{"compound": "In4GaPd", "space_group": "P4/mmm, No. 123", "method": "N12", "volume of the conventional unit cell (Z = 1) [Å³]": 137.5}
{"compound": "V2SrBa2O8", "space_group": "P-3, No. 147", "method": "GGA-PBE", "volume of the conventional unit cell [Å³]": 267.5, "number of atoms in the cell": 13}
{"compound": "Mo2W3Ta3", "space_group": "Immm, No. 71", "method": "EAM (force field)", "volume of the conventional unit cell (Z = 2) [Å³]": 264.0}
{"compound": "In2O3", "space_group": "Pnma, No. 62", "method": "SevenNet-0 (machine-learned potential)", "volume of the conventional unit cell [Å³]": 257.2, "number of formula units Z": 4}
{"compound": "Heusler SnNiCu2", "method": "GGA-PBE", "volume of the conventional unit cell [Å³]": 224.6, "number of formula units Z": 4}
{"compound": "CrBaO4", "space_group": "Pnma, No. 62", "method": "HSE06+D3", "volume of the conventional unit cell [Å³]": 360.0, "number of atoms in the cell": 24}
{"compound": "CuCs2Cl4", "space_group": "Pnma, No. 62", "method": "r2SCAN+U+rVV10", "volume of the conventional unit cell [Å³]": 885.1, "number of atoms in the cell": 28, "volume per atom [Å³]": 31.61}
{"compound": "WIn2O6", "space_group": "P-31m, No. 162", "method": "LAK", "volume of the conventional unit cell (Z = 1) [Å³]": 109.2, "volume per atom [Å³]": 12.14}
{"compound": "VRhCd2", "space_group": "Fm-3m", "method": "GGA-PBEsol", "remark": "doubtful", "volume of the conventional unit cell (16 atoms) [Å³]": 255.7, "volume per atom [Å³]": 15.98}
{"compound": "Bi2Pd3S2", "space_group": "R-3m, No. 166", "method": "SevenNet-l3i5 (machine-learned potential)", "volume of the conventional unit cell (hexagonal axes) [Å³]": 446.2, "number of formula units Z": 3, "volume per atom [Å³]": 21.25}
{"compound": "Ru2NbGe", "space_group": "Fm-3m, No. 225", "method": "GGA-PBEsol", "volume of the conventional unit cell (Z = 4) [Å³]": 230.8}
{"compound": "AlNiPtMg", "space_group": "F-43m, No. 216", "method": "SevenNet-0 (machine-learned potential)", "volume of the conventional unit cell [Å³]": 226.2, "number of formula units Z": 4, "volume per atom [Å³]": 14.14}
{"compound": "HfBaP2", "space_group": "R-3m, No. 166", "method": "r²SCAN", "volume of the conventional unit cell (hexagonal axes, Z = 3) [Å³]": 293.8, "volume per atom [Å³]": 24.49}
{"compound": "Ga9Ni2Ba", "space_group": "P6/mmm, No. 191", "method": "GGA-PBE", "volume of the conventional unit cell (Z = 1) [Å³]": 224.6}
{"compound": "Ga3NiMg2", "space_group": "Cmcm, No. 63", "method": "r²SCAN", "volume of the conventional unit cell [Å³]": 379.9, "number of atoms in the cell": 24}
{"compound": "Pt7Ge2Si2", "space_group": "P3m1, No. 156", "method": "SevenNet-l3i5 (machine-learned potential)", "volume of the conventional unit cell (Z = 1) [Å³]": 182.8}
{"compound": "PtNi", "space_group": "R-3m, No. 166", "method": "r²SCAN", "volume of the conventional unit cell (hexagonal axes) [Å³]": 159.6, "number of formula units Z": 6, "volume per atom [Å³]": 13.30}
{"compound": "Mn6Co6Ga3Ge", "space_group": "R3m", "method": "r²SCAN", "volume of the conventional unit cell (hexagonal axes) [Å³]": 579.4, "number of formula units Z": 3, "volume per atom [Å³]": 12.07}
{"compound": "RhTi", "space_group": "R-3m, No. 166", "method": "AM05", "volume of the conventional unit cell (hexagonal axes, Z = 3) [Å³]": 88.97, "volume per atom [Å³]": 14.83}
{"compound": "NbTa2TiO8", "space_group": "Cmmm, No. 65", "method": "MACE-MPA-0 (machine-learned potential)", "volume of the conventional unit cell (24 atoms) [Å³]": 282.4}
{"compound": "SrCd2O3", "space_group": "P-3m1, No. 164", "method": "r²SCAN", "volume of the conventional unit cell [Å³]": 86.10, "number of atoms in the cell": 6}
{"compound": "Sn5Li13", "space_group": "P-3m1, No. 164", "method": "PET-OMAD-S (machine-learned potential)", "volume of the conventional unit cell [Å³]": 314.3, "number of atoms in the cell": 18}
{"compound": "CdGePAs", "space_group": "I212121, No. 24", "method": "r2SCAN+rVV10", "volume of the conventional unit cell [Å³]": 376.3, "number of atoms in the cell": 16}
{"compound": "KO", "space_group": "C2/m, No. 12", "method": "HISS", "volume of the conventional unit cell [Å³]": 155.5, "number of atoms in the cell": 8}